Simulation summary

| crystal | space group | system | theory | cubic forces at classical thermal displacements percent of harmonic | four phonon percent of heat carrying phonons scattering | tunnelling percent of conductivity |
|---|---|---|---|---|---|---|
| Rh(SO₄)F | #2 | at 600 K | r2SCAN | 19 | 31 | 16 |
| MgF2 | I41/amd | at 600 K | r2SCAN | 24 | 18 | 10 |